Simulation summary

- ZnGaInO₄ in P2/m, no. 10, substitutional hafnium impurity at the indium site paired with a missing gallium atom (Hf_In–v_Ga), an ordered alloy: PBE0 (remark: Hf_In–v_Ga can rearrange into a lower defect) E(1-/2-) - E_VBM 1.78 eV
- MgCdS2 in Cm, holes: HSE06 + spin-orbit coupling thermoelectric power (TEP) at 900 K with doping of 1e+18 per cubic centimetre 765 μV/K, thermoelectric power (TEP) at 900 K with doping of 1e+19 per cubic centimetre 567 μV/K, thermoelectric power (TEP) at 900 K with doping of 1e+20 per cubic centimetre 371 μV/K, thermoelectric power (TEP) at 900 K with doping of 1e+21 per cubic centimetre 190 μV/K
- BaKPO₄ in Pnma, no. 62, positive charge carriers (holes): HSE06 + spin-orbit coupling (remark: The holes are so heavy that they may hop rather than move in bands, which the calculation assumes) thermoelectric power (TEP) at 900 K with doping of 1e+18 per cubic centimetre 860 μV/K, thermoelectric power (TEP) at 900 K with doping of 1e+19 per cubic centimetre 661 μV/K, thermoelectric power (TEP) at 900 K with doping of 1e+20 per cubic centimetre 463 μV/K, thermoelectric power (TEP) at 900 K with doping of 1e+21 per cubic centimetre 264 μV/K
- AlScSr₂S₅ in Cmc2₁, no. 36: r2SCAN meta-GGA (remark: signs depend on the cell's orientation) linear EO (Pockels) coefficient r42 -1.10 pm/V, linear EO (Pockels) coefficient r23 -1.08 pm/V, linear EO (Pockels) coefficient r13 0.74 pm/V, linear EO (Pockels) coefficient r51 0.70 pm/V, linear EO (Pockels) coefficient r33 -0.57 pm/V
- K₃Br₂F in Pnma, no. 62: r²SCAN+rVV10 potassium 3p occupation number per atom 6.0, occupied K 3p band centre relative to the VBM -11.19 eV, bromine 4p occupation number per atom 5.8, occupied Br 4p band centre relative to the VBM -0.52 eV, fluorine 2p occupation number per atom 5.9, occupied F 2p band centre relative to the VBM -1.02 eV
- Ti2NiPtGe2 in P-4m2, temperature: 300: Boltzmann equation in PET-MAD, on a structure that the potential relaxed and DFT didn't average phonon thermal conductivity at 300 K from Boltzmann transport with an ML potential 11.95 W/mK, lattice thermal conductivity along the most conductive direction at 300 K from the Boltzmann transport equation with a machine-learned potential 12.74 W/mK, min. principal κ_L (300 K, BTE, MLIP) 10.37 W/mK, κ_L anisotropy (max/min) at 300 K from the phonon BTE with an ML potential 1.23, MLIP-BTE average κ_lat at 300 K with no isotope scattering 12.45 W/mK, average phonon linewidth-to-frequency ratio at 300 K from the Boltzmann transport equation with a machine-learned interatomic potential 0.54 %
- Y2Pt3Al5 in Cmc21: r²SCAN, for the best-conducting or the mean polarisation (remark: above a zero of ε1 at 2.48 eV that is too damped to count) E_pl of the lowest plasmon mode (best-conducting or average polarization) 16.16 eV
- ReB2-type RuB₂: r2SCAN meta-GGA net spin moment 0.00 μB/atom